Task: estimate the r2SCAN result for CoTa2P (space group P21/m, no. 11).
Answer: saturation magnetization 0.093 T and degree of spin polarisation at the Fermi energy 10 %

Task: estimate the r2SCAN result for Al2GaY8 (space group C2/m, no. 12).
Answer: saturation magnetization 0.031 T and degree of spin polarisation at the Fermi energy -19 %

Q: What does r2SCAN give for Co5V3 (space group Cmmm, no. 65)?
A: The saturation magnetization is 1.12 T and the degree of spin polarisation at the Fermi energy is 19 %.

Q: What does r2SCAN give for AlEu (space group Pmmn, no. 59)?
A: The saturation magnetization is 1.58 T and the degree of spin polarisation at the Fermi energy is 58 %.

Task: estimate the r2SCAN+U result for CrTi2V3P6O24 (space group P1, no. 1).
Answer: saturation magnetization 0.027 T

Q: What does r2SCAN give for Hf3Co (space group Imm2)?
A: The saturation magnetization is 0.10 T and the degree of spin polarisation at the Fermi energy is 47 %.

Q: What does r2SCAN give for Sn2CaF11 (space group Ibam, no. 72)?
A: The saturation magnetization is 0.051 T.

Task: estimate the r2SCAN result for FeMn4V5 (space group P4/mmm, no. 123).
Answer: saturation magnetization 0.15 T and degree of spin polarisation at the Fermi energy 3 %

Q: What does r2SCAN give for CoRh3Ga2 (space group P4/mmm)?
A: The saturation magnetization is 0.44 T and the degree of spin polarisation at the Fermi energy is -69 %.

Task: estimate the r2SCAN+U result for MnMg3Rb4F12 (space group Im-3m, no. 229).
Answer: saturation magnetization 0.21 T

Q: What does r2SCAN+rVV10 give for Cs2Pd2USe4 (space group C2/m)?
A: The saturation magnetization is 0.067 T and the degree of spin polarisation at the Fermi energy is 14 %.

Q: What does r2SCAN+U give for V2P3O12 (space group P-1, no. 2)?
A: The saturation magnetization is 0.054 T.

Task: estimate the r2SCAN result for Pt4Fe (space group I4/m, no. 87).
Answer: saturation magnetization 0.75 T and degree of spin polarisation at the Fermi energy -58 %

Q: What does r2SCAN+U give for NiFe2V3(PO4)6 (space group P1)?
A: The saturation magnetization is 0.082 T.

Q: What does r2SCAN+U give for Sn2FeCaO6 (space group P42/nmc, no. 137)?
A: The saturation magnetization is 0.39 T.

Q: What does r2SCAN+rVV10 give for PuBa4Cl10 (space group I4/m, no. 87)?
A: The saturation magnetization is 0.15 T.